Calculated properties

Formula	Symmetry	Functional	Remark	Result
Tm3Rh4Ge13	Pm-3n	DFT-r2SCAN	-	unit-cell volume (Z = 2) 708.0 Å³; volume per atom 17.70 Å³
RbCsAu4AsP	F222	PET-OMAD-S (machine-learned potential)	doubtful: it relaxed to a cell whose proportions differ from the given one's by over 8%	unit-cell volume (32 atoms) 1013 Å³
MgZnO2	R3m	PET-OMat-S (machine-learned potential)	-	unit-cell volume (hexagonal axes, 12 atoms) 147.8 Å³; volume per atom 12.31 Å³
AlB3SbAs3	R3m	PET-OMAD-S+D3(BJ) (machine-learned potential)	-	unit-cell volume (hexagonal axes, Z = 3) 397.1 Å³
InU2Se6	Immm	DFT-r2SCAN	-	unit-cell volume 493.9 Å³; number of atoms in the cell 18; volume per atom 27.44 Å³
BaLaON	P21/c	DFT-PBE	-	unit-cell volume 373.1 Å³; number of atoms in the cell 16
In3GaSe3S	Pm	PBE+D3(BJ)	-	unit-cell volume (8 atoms) 217.6 Å³
wurtzite cadmium sulfide	P63mc	r2SCAN0	-	unit-cell volume (4 atoms) 100.5 Å³
SnH3Br	Pmn21	rev-vdW-DF2	-	unit-cell volume 192.8 Å³; number of formula units Z 2
SrZnSn	P63/mmc	DFT-r2SCAN	-	unit-cell volume (Z = 4) 341.4 Å³
La3Mn2Sb3O14	R-3m	DFT-r2SCAN	-	unit-cell volume (hexagonal axes) 880.0 Å³; number of formula units Z 3
RbNaGd2O4	Cmcm	DFT-PBE	-	unit-cell volume 537.3 Å³; number of atoms in the cell 32; volume per atom 16.79 Å³
AlBN2	R3m	SevenNet-l3i5 (machine-learned potential)	-	unit-cell volume (hexagonal axes) 100.6 Å³; number of atoms in the cell 12
FeAl3O6	R3	DFT-HSE06	-	unit-cell volume (hexagonal axes, 30 atoms) 266.1 Å³
NbCo2Cu	P4/mmm	DFT (LDA)	-	unit-cell volume 46.37 Å³; number of atoms in the cell 4
MnCo5P	P4/mmm	DFT-r2SCAN	doubtful	unit-cell volume 80.34 Å³; number of formula units Z 1
Hf5NbC3N3	P3m1	DFT-PBE	-	unit-cell volume (Z = 1) 143.2 Å³
Li2BaAu3	Cmcm	r2SCAN+rVV10	-	unit-cell volume 518.2 Å³; number of atoms in the cell 24
CaV2O4	Fd-3m	r2SCAN+rVV10	-	unit-cell volume (Z = 8) 661.6 Å³; volume per atom 11.81 Å³
HZO (HfZrO4)	Pban	DFT-PBE	-	unit-cell volume (12 atoms) 136.6 Å³
TiZnRhGa	I-4m2	DFT-PBEsol	-	unit-cell volume 112.3 Å³; number of atoms in the cell 8
Ba2CaSr3F6	C2/m	r2SCAN+SOC	-	unit-cell volume 627.9 Å³; number of formula units Z 2
CsAcTe2	R-3m	r2SCAN+rVV10	-	unit-cell volume (hexagonal axes) 546.8 Å³; number of formula units Z 3
SrHf5	P2/m	PET-OMat-S (machine-learned potential)	-	unit-cell volume 151.4 Å³; number of formula units Z 1; volume per atom 25.23 Å³